Computed values

crystal  space group  functional  result
orthorhombic Ga5Pd3Sc2  Cmc21, orthorhombic  r²SCAN  electrons per atom (filled shells, Ga 4p) 2.2; band centre from the Fermi level (filled shells, Ga 4p) -3.26 eV
tetragonal Zn5PdTi4  P4/mmm, tetragonal  r²SCAN  electrons per atom (filled shells, Ti 3d) 3.2; band centre from the Fermi level (filled shells, Ti 3d) -1.54 eV; electrons per atom (filled shells, Pd 4d) 9.6; band centre from the Fermi level (filled shells, Pd 4d) -3.26 eV; electrons per atom (filled shells, Zn 3d) 9.9; band centre from the Fermi level (filled shells, Zn 3d) -7.43 eV
Ba2Ta6O15(SeO3)2  C2/m  r²SCAN  electrons per atom (filled shells, O 2p) 4.9; band centre from the valence band top (filled shells, O 2p) -2.39 eV
monoclinic In2PbTl2Br6  C2/m, monoclinic  r2SCAN+rVV10  electrons per atom (filled shells, In 5s) 1.9; band centre from the valence band top (filled shells, In 5s) -2.49 eV; electrons per atom (filled shells, In 5p) 0.9; electrons per atom (filled shells, Br 4p) 5.4; band centre from the valence band top (filled shells, Br 4p) -2.51 eV
GdNi4Si  Cmmm  r²SCAN  electrons per atom (filled shells, Si 3p) 3.1; band centre from the Fermi level (filled shells, Si 3p) -4.34 eV
orthorhombic FeSi2  Cmce, orthorhombic  r²SCAN  electrons per atom (filled shells, Fe 3d) 7.2; band centre from the valence band top (filled shells, Fe 3d) -1.83 eV; electrons per atom (filled shells, Si 3p) 2.8; band centre from the valence band top (filled shells, Si 3p) -4.71 eV
C10H16I2N2O2  P21/c  r2SCAN+rVV10  electrons per atom (filled shells, C 2p) 2.8; band centre from the valence band top (filled shells, C 2p) -5.26 eV; electrons per atom (filled shells, H 1s) 0.5; band centre from the valence band top (filled shells, H 1s) -7.17 eV; electrons per atom (filled shells, O 2p) 5.0; band centre from the valence band top (filled shells, O 2p) -5.24 eV
hexagonal Ba(NO2)2·H2O  P65, hexagonal  r²SCAN  electrons per atom (filled shells, O 2p) 4.6; band centre from the valence band top (filled shells, O 2p) -3.90 eV
trigonal ZrHg2S2  P-3m1, trigonal  r2SCAN+rVV10  electrons per atom (filled shells, Hg 5d) 10; band centre from the valence band top (filled shells, Hg 5d) -5.39 eV; electrons per atom (filled shells, Zr 4d) 2.7; electrons per atom (filled shells, S 3p) 4.6; band centre from the valence band top (filled shells, S 3p) -3.30 eV
hexagonal Th3Cu2S7  P63, hexagonal  r²SCAN  electrons per atom (filled shells, Cu 3d) 9.6; band centre from the valence band top (filled shells, Cu 3d) -2.17 eV; electrons per atom (filled shells, Th 6d) 2.3; electrons per atom (filled shells, Th 5f) 0.6; band centre from the valence band top (filled shells, Th 5f) -2.03 eV; electrons per atom (filled shells, S 3p) 4.6
orthorhombic ZnFe  Pmma, orthorhombic  r²SCAN  electrons per atom (filled shells, Fe 3d) 6.9; band centre from the Fermi level (filled shells, Fe 3d) -2.53 eV; electrons per atom (filled shells, Zn 3d) 10; band centre from the Fermi level (filled shells, Zn 3d) -7.54 eV
CsRbSnS3  C2/m  r2SCAN+rVV10  electrons per atom (filled shells, Cs 5p) 6.0; band centre from the valence band top (filled shells, Cs 5p) -7.25 eV; electrons per atom (filled shells, Rb 4p) 6.0; band centre from the valence band top (filled shells, Rb 4p) -9.72 eV; electrons per atom (filled shells, Sn 5s) 1.1; band centre from the valence band top (filled shells, Sn 5s) -7.73 eV
tetragonal Al2PdNi  P4/mmm, tetragonal  r²SCAN  electrons per atom (filled shells, Ni 3d) 9.0; band centre from the Fermi level (filled shells, Ni 3d) -2.10 eV; electrons per atom (filled shells, Pd 4d) 9.4; band centre from the Fermi level (filled shells, Pd 4d) -4.54 eV; electrons per atom (filled shells, Al 3p) 2.3; band centre from the Fermi level (filled shells, Al 3p) -4.43 eV
Y2NbRu5Si2  P4/mbm  r²SCAN  electrons per atom (filled shells, Y 4d) 2.1; band centre from the Fermi level (filled shells, Y 4d) -2.37 eV; electrons per atom (filled shells, Nb 4d) 3.9; band centre from the Fermi level (filled shells, Nb 4d) -2.57 eV; electrons per atom (filled shells, Ru 4d) 7.4; band centre from the Fermi level (filled shells, Ru 4d) -2.34 eV
Ba2PdAsH  P21/m  r2SCAN+rVV10  electrons per atom (filled shells, As 4p) 4.7; band centre from the valence band top (filled shells, As 4p) -2.08 eV; electrons per atom (filled shells, H 1s) 1.4; band centre from the valence band top (filled shells, H 1s) -4.77 eV
rhombohedral NbTa2In2Se6  R32, rhombohedral  r²SCAN  electrons per atom (filled shells, In 5s) 1.7; band centre from the Fermi level (filled shells, In 5s) -3.97 eV; electrons per atom (filled shells, In 5p) 1.1; electrons per atom (filled shells, Ta 5d) 4.0; band centre from the Fermi level (filled shells, Ta 5d) -2.82 eV; electrons per atom (filled shells, Nb 4d) 4.2
AgAuIn4  P4/mmm  r²SCAN  electrons per atom (filled shells, In 5p) 2.0; band centre from the Fermi level (filled shells, In 5p) -3.39 eV
Y4BTe3  Cmmm  r2SCAN+rVV10  electrons per atom (filled shells, Te 5p) 4.6; band centre from the Fermi level (filled shells, Te 5p) -3.86 eV
hexagonal PtV2C  P63/mmc, hexagonal  r²SCAN  electrons per atom (filled shells, V 3d) 3.8; band centre from the Fermi level (filled shells, V 3d) -2.80 eV; electrons per atom (filled shells, Pt 5d) 8.9; band centre from the Fermi level (filled shells, Pt 5d) -3.92 eV; electrons per atom (filled shells, C 2p) 3.3; band centre from the Fermi level (filled shells, C 2p) -4.75 eV
triclinic Er2CuS2O14Te2  P-1, triclinic  r2SCAN+U  electrons per atom (filled shells, Er 5d) 1.1; band centre from the valence band top (filled shells, Er 5d) -3.66 eV; electrons per atom (filled shells, Cu 3d) 9.2; band centre from the valence band top (filled shells, Cu 3d) -2.91 eV; electrons per atom (filled shells, Te 5s) 1.4; band centre from the valence band top (filled shells, Te 5s) -7.83 eV
orthorhombic ScAgCaTe3  Cmcm, orthorhombic  r2SCAN+rVV10  electrons per atom (filled shells, Te 5p) 4.9; band centre from the valence band top (filled shells, Te 5p) -2.75 eV
tetragonal AgPd6Cr  P4/mmm, tetragonal  r²SCAN  electrons per atom (filled shells, Cr 3d) 4.8; band centre from the Fermi level (filled shells, Cr 3d) -1.84 eV; electrons per atom (filled shells, Pd 4d) 9.3; band centre from the Fermi level (filled shells, Pd 4d) -2.54 eV; electrons per atom (filled shells, Ag 4d) 9.8; band centre from the Fermi level (filled shells, Ag 4d) -4.26 eV
orthorhombic InCo2Mg6  Immm, orthorhombic  r²SCAN  electrons per atom (filled shells, Co 3d) 8.1; band centre from the Fermi level (filled shells, Co 3d) -1.94 eV; electrons per atom (filled shells, In 5s) 1.7; band centre from the Fermi level (filled shells, In 5s) -5.96 eV; electrons per atom (filled shells, In 5p) 3.7; band centre from the Fermi level (filled shells, In 5p) -2.64 eV
rhombohedral RaPb2C2O6F2  R-3m, rhombohedral  r2SCAN+rVV10  electrons per atom (filled shells, Pb 6s) 1.9; band centre from the valence band top (filled shells, Pb 6s) -4.86 eV; electrons per atom (filled shells, Pb 6p) 0.9; band centre from the valence band top (filled shells, Pb 6p) -3.33 eV; electrons per atom (filled shells, C 2p) 1.4; band centre from the valence band top (filled shells, C 2p) -5.79 eV
monoclinic Al3Ti20Si9  Pm, monoclinic  r²SCAN  electrons per atom (filled shells, Ti 3d) 2.9; band centre from the Fermi level (filled shells, Ti 3d) -1.52 eV; electrons per atom (filled shells, Al 3p) 2.6; band centre from the Fermi level (filled shells, Al 3p) -2.18 eV; electrons per atom (filled shells, Si 3p) 3.2; band centre from the Fermi level (filled shells, Si 3p) -2.98 eV
orthorhombic Al5Cu5Sc2  Pmmm, orthorhombic  r²SCAN  electrons per atom (filled shells, Sc 3d) 1.8; band centre from the Fermi level (filled shells, Sc 3d) -1.84 eV; electrons per atom (filled shells, Cu 3d) 9.7; band centre from the Fermi level (filled shells, Cu 3d) -3.79 eV; electrons per atom (filled shells, Al 3p) 2.7; band centre from the Fermi level (filled shells, Al 3p) -3.61 eV
cubic FeMnNbTa  F-43m, cubic  r²SCAN  electrons per atom (filled shells, Ta 5d) 4.0; band centre from the Fermi level (filled shells, Ta 5d) -2.74 eV; electrons per atom (filled shells, Nb 4d) 4.3; band centre from the Fermi level (filled shells, Nb 4d) -2.81 eV; electrons per atom (filled shells, Mn 3d) 6.0; band centre from the Fermi level (filled shells, Mn 3d) -1.88 eV
triclinic C19H14N2O4  P-1, triclinic  r2SCAN+rVV10  electrons per atom (filled shells, N 2p) 3.8; band centre from the valence band top (filled shells, N 2p) -6.09 eV
rhombohedral Pb5I2F8  R3m, rhombohedral  r2SCAN+rVV10  electrons per atom (filled shells, Pb 6s) 1.9; band centre from the valence band top (filled shells, Pb 6s) -5.73 eV; electrons per atom (filled shells, Pb 6p) 0.9; band centre from the valence band top (filled shells, Pb 6p) -3.83 eV; electrons per atom (filled shells, I 5p) 5.3; band centre from the valence band top (filled shells, I 5p) -1.10 eV
BaAl2(P2O7)2  P-1  r²SCAN  electrons per atom (filled shells, Ba 5p) 5.9; band centre from the valence band top (filled shells, Ba 5p) -10.34 eV; electrons per atom (filled shells, Al 3p) 0.8; band centre from the valence band top (filled shells, Al 3p) -5.48 eV; electrons per atom (filled shells, P 3p) 1.1; band centre from the valence band top (filled shells, P 3p) -5.42 eV
tetragonal Fe8V4La  I4/mmm, tetragonal  r²SCAN  electrons per atom (filled shells, La 5d) 2.7; band centre from the Fermi level (filled shells, La 5d) -2.50 eV; electrons per atom (filled shells, La 4f) 0.2; band centre from the Fermi level (filled shells, La 4f) -1.75 eV; electrons per atom (filled shells, V 3d) 3.9; band centre from the Fermi level (filled shells, V 3d) -2.13 eV
cubic Al2Y6C  Fm-3m, cubic  r²SCAN  electrons per atom (filled shells, Y 4d) 2.0; band centre from the Fermi level (filled shells, Y 4d) -1.75 eV; electrons per atom (filled shells, Al 3p) 2.6; band centre from the Fermi level (filled shells, Al 3p) -1.61 eV; electrons per atom (filled shells, C 2p) 3.3; band centre from the Fermi level (filled shells, C 2p) -2.87 eV